DFT results

At the r2SCAN+rVV10 level, monoclinic Se3S2 (Cc) (remark: has imaginary modes) shows a maximum imaginary frequency in the phonon spectrum (given as negative) of -17 cm-1 and a largest phonon frequency in the Brillouin zone of 425 cm-1. At the r²SCAN level, tetragonal Y2O2(SO4) (I-42m) (remark: has imaginary modes) shows a maximum imaginary frequency in the phonon spectrum (given as negative) of -61 cm-1, a largest phonon frequency in the Brillouin zone of 1278 cm-1 and a highest LO phonon frequency at Γ of 1278 cm-1. According to r²SCAN, rhombohedral CuNbO3 (R-3c) (remark: has imaginary modes) has a maximum imaginary frequency in the phonon spectrum (given as negative) of -119 cm-1 and a largest phonon frequency in the Brillouin zone of 792 cm-1. According to r²SCAN, BaSnV2O8 (C2/m) (remark: has imaginary modes) has a maximum imaginary frequency in the phonon spectrum (given as negative) of -37 cm-1, a largest phonon frequency in the Brillouin zone of 993 cm-1 and a highest LO phonon frequency at Γ of 993 cm-1. At the r²SCAN level, tetragonal Y3PN5 (I4/mcm) (remark: has imaginary modes) shows a maximum imaginary frequency in the phonon spectrum (given as negative) of -111 cm-1 and a largest phonon frequency in the Brillouin zone of 981 cm-1. According to r²SCAN, monoclinic Ag2V2O7 (C2/m) (remark: has imaginary modes) has a maximum imaginary frequency in the phonon spectrum (given as negative) of -38 cm-1, a largest phonon frequency in the Brillouin zone of 968 cm-1 and a highest LO phonon frequency at Γ of 965 cm-1. According to r²SCAN, orthorhombic CuInZrS3 (Cmcm) (remark: has imaginary modes) has a maximum imaginary frequency in the phonon spectrum (given as negative) of -18 cm-1 and a largest phonon frequency in the Brillouin zone of 339 cm-1. According to r2SCAN+U, monoclinic Sr2YMoO6 (C2/m) (remark: has imaginary modes) has a maximum imaginary frequency in the phonon spectrum (given as negative) of -57 cm-1 and a largest phonon frequency in the Brillouin zone of 790 cm-1. At the r²SCAN level, skutterudite BaFe4Sb12 (remark: has imaginary modes) shows a maximum imaginary frequency in the phonon spectrum (given as negative) of -31 cm-1 and a largest phonon frequency in the Brillouin zone of 253 cm-1. At the r²SCAN level, trigonal RbScCr2O8 (P-3m1) (remark: has imaginary modes) shows a maximum imaginary frequency in the phonon spectrum (given as negative) of -25 cm-1, a largest phonon frequency in the Brillouin zone of 1046 cm-1 and a highest LO phonon frequency at Γ of 1045 cm-1. According to r²SCAN, orthorhombic NH4Li2Be2F7 (Pnma) (remark: has imaginary modes) has a maximum imaginary frequency in the phonon spectrum (given as negative) of -255 cm-1, a largest phonon frequency in the Brillouin zone of 3465 cm-1 and a highest LO phonon frequency at Γ of 3465 cm-1. At the r²SCAN level, hexagonal MnRhGe (P-62m) (remark: has imaginary modes) shows a maximum imaginary frequency in the phonon spectrum (given as negative) of -29 cm-1 and a largest phonon frequency in the Brillouin zone of 303 cm-1.